Computed values

Compound & Symmetry & Theory & Result \\
\hline
Rb₃NaAu₂As₂ & Pm, no. 6 & r²SCAN+rVV10 & sodium electric field gradient (Vzz) 0.56 ×10²¹ V/m²; η of the EFG at Na 0.99; unsigned quadrupole coupling constant (QCC) of Na 1.41 MHz; max. NQR freq. (Na) 0.811 MHz \\
Ba2SrTaO6 & P21/c & r2SCAN meta-GGA & barium electric field gradient (Vzz) -5.96 ×10²¹ V/m²; η of the EFG at Ba 0.23; unsigned quadrupole coupling constant (QCC) of Ba 34.0 MHz; max. NQR freq. (Ba) 17.2 MHz; strontium electric field gradient (Vzz) 2.43 ×10²¹ V/m²; η of the EFG at Sr 0.73 \\
LiAg₄F₇ & P1, no. 1 & r2SCAN meta-GGA & lithium electric field gradient (Vzz) -0.111 ×10²¹ V/m²; η of the EFG at Li 0.82; unsigned quadrupole coupling constant (QCC) of Li 0.108 MHz; max. NQR freq. (Li) 0.060 MHz \\
Cr₄Mn₅ & I4/mmm, no. 139 & r2SCAN meta-GGA & chromium electric field gradient (Vzz) -0.24 ×10²¹ V/m²; η of the EFG at Cr 0.31; unsigned quadrupole coupling constant (QCC) of Cr 0.856 MHz; max. NQR freq. (Cr) 0.435 MHz \\
RhPt₃B & Immm, no. 71 & r2SCAN meta-GGA & rhodium electric field gradient (Vzz) 2.08 ×10²¹ V/m²; boron electric field gradient (Vzz) 0.58 ×10²¹ V/m²; η of the EFG at B 0.61; unsigned quadrupole coupling constant (QCC) of B 0.571 MHz; max. NQR freq. (B) 0.302 MHz \\
La5Ga2Te & I4/mcm & r2SCAN meta-GGA & gallium electric field gradient (Vzz) -5.14 ×10²¹ V/m²; η of the EFG at Ga 0.01; unsigned quadrupole coupling constant (QCC) of Ga 21.3 MHz; max. NQR freq. (Ga) 10.6 MHz; tellurium electric field gradient (Vzz) -6.12 ×10²¹ V/m²; η of the EFG at Te 0.00 \\
LiInTe₂ (lithium indium telluride) & Pna2₁, no. 33 & r²SCAN+rVV10 & lithium electric field gradient (Vzz) 0.013 ×10²¹ V/m²; η of the EFG at Li 0.46; unsigned quadrupole coupling constant (QCC) of Li 0.013 MHz; max. NQR freq. (Li) 0.007 MHz; indium electric field gradient (Vzz) -0.70 ×10²¹ V/m²; η of the EFG at In 0.28 \\
Pd₅Ga₂Al & Pbam, no. 55 & r2SCAN meta-GGA & gallium electric field gradient (Vzz) 3.20 ×10²¹ V/m²; η of the EFG at Ga 0.32; unsigned quadrupole coupling constant (QCC) of Ga 13.2 MHz; max. NQR freq. (Ga) 6.72 MHz; aluminum electric field gradient (Vzz) 1.89 ×10²¹ V/m²; η of the EFG at Al 0.89 \\
TlCr(SeO₄)₂ & P3̄, no. 147 & r2SCAN meta-GGA & selenium electric field gradient (Vzz) -6.67 ×10²¹ V/m²; η of the EFG at Se 0.00 \\
SrIrF₅ & C2/c, no. 15 & r2SCAN meta-GGA & strontium electric field gradient (Vzz) -3.39 ×10²¹ V/m²; η of the EFG at Sr 0.29; unsigned quadrupole coupling constant (QCC) of Sr 25.0 MHz; max. NQR freq. (Sr) 4.14 MHz \\
Sr₂PtCu₃Ge₄ & P4̄m2, no. 115 & r2SCAN meta-GGA & strontium electric field gradient (Vzz) -0.75 ×10²¹ V/m²; η of the EFG at Sr 0.33; unsigned quadrupole coupling constant (QCC) of Sr 5.55 MHz; max. NQR freq. (Sr) 0.917 MHz \\
Tl₃TiSb₃S₈ & R3̄m, no. 166 & r²SCAN+rVV10 & thallium electric field gradient (Vzz) -11.0 ×10²¹ V/m²; η of the EFG at Tl 0.38; titanium electric field gradient (Vzz) 0.74 ×10²¹ V/m²; η of the EFG at Ti 0.00; unsigned quadrupole coupling constant (QCC) of Ti 4.40 MHz; max. NQR freq. (Ti) 0.943 MHz \\
YScFe₄B₄ & P4/mmm, no. 123 & r2SCAN meta-GGA & iron electric field gradient (Vzz) 0.53 ×10²¹ V/m²; η of the EFG at Fe 0.70 \\
MgRu₆Ga₅ & Immm, no. 71 & r2SCAN meta-GGA & magnesium electric field gradient (Vzz) 0.25 ×10²¹ V/m²; η of the EFG at Mg 0.84; unsigned quadrupole coupling constant (QCC) of Mg 1.21 MHz; max. NQR freq. (Mg) 0.329 MHz \\
CaMg₆Ga₆ & Immm, no. 71 & r2SCAN meta-GGA & calcium electric field gradient (Vzz) -0.63 ×10²¹ V/m²; η of the EFG at Ca 0.63; unsigned quadrupole coupling constant (QCC) of Ca 0.622 MHz; max. NQR freq. (Ca) 0.128 MHz \\
CsCuPuSe₃ & Cmcm, no. 63 & r²SCAN+rVV10 & cesium electric field gradient (Vzz) 5.92 ×10²¹ V/m²; η of the EFG at Cs 0.70; unsigned quadrupole coupling constant (QCC) of Cs 0.491 MHz; max. NQR freq. (Cs) 0.100 MHz; copper electric field gradient (Vzz) 0.184 ×10²¹ V/m²; η of the EFG at Cu 0.48 \\
Y₂NiRhO₆ & P2₁/c, no. 14 & r²SCAN+U & rhodium electric field gradient (Vzz) -15.8 ×10²¹ V/m²; η of the EFG at Rh 0.28 \\
Pd₂SnO₆ & C2/m, no. 12 & r²SCAN+rVV10 & tin electric field gradient (Vzz) 16.0 ×10²¹ V/m²; η of the EFG at Sn 0.06 \\
Nb₃InBi₅ & P6/mmm, no. 191 & r²SCAN+rVV10 & niobium electric field gradient (Vzz) -13.1 ×10²¹ V/m²; η of the EFG at Nb 0.56; unsigned quadrupole coupling constant (QCC) of Nb 101 MHz; max. NQR freq. (Nb) 16.4 MHz; indium electric field gradient (Vzz) -1.39 ×10²¹ V/m²; η of the EFG at In 0.00 \\
LaScAu₄ & P4/mmm, no. 123 & r2SCAN meta-GGA & lanthanum electric field gradient (Vzz) -5.94 ×10²¹ V/m²; η of the EFG at La 0.00; unsigned quadrupole coupling constant (QCC) of La 29.6 MHz; max. NQR freq. (La) 6.34 MHz; scandium electric field gradient (Vzz) -0.83 ×10²¹ V/m²; η of the EFG at Sc 0.00 \\
C₁₉H₁₃ClN₂O₂ & P1̄, no. 2 & r²SCAN+rVV10 & chlorine electric field gradient (Vzz) 33.7 ×10²¹ V/m²; η of the EFG at Cl 0.10; unsigned quadrupole coupling constant (QCC) of Cl 66.7 MHz; max. NQR freq. (Cl) 33.4 MHz \\
Mg₃WO₆ & P2₁/c, no. 14 & r2SCAN meta-GGA & tungsten electric field gradient (Vzz) 9.92 ×10²¹ V/m²; η of the EFG at W 0.98 \\
BaYGaS₄ & P2₁/m, no. 11 & r²SCAN+rVV10 & barium electric field gradient (Vzz) -7.50 ×10²¹ V/m²; η of the EFG at Ba 0.25; unsigned quadrupole coupling constant (QCC) of Ba 42.8 MHz; max. NQR freq. (Ba) 21.6 MHz; yttrium electric field gradient (Vzz) -6.85 ×10²¹ V/m²; η of the EFG at Y 0.99 \\
Sr₂ZnPtO₆ & R3̄, no. 148 & r2SCAN meta-GGA & strontium electric field gradient (Vzz) 2.52 ×10²¹ V/m²; η of the EFG at Sr 0.00; unsigned quadrupole coupling constant (QCC) of Sr 18.6 MHz; max. NQR freq. (Sr) 3.09 MHz; zinc electric field gradient (Vzz) 0.49 ×10²¹ V/m²; η of the EFG at Zn 0.00 \\